CAM-B3LYP gives rhombohedral FeCaSb₂O₆ (R3) (lattice fixed to that of CaFeBi₂O₆) a calculated bandgap energy of 5.37 eV.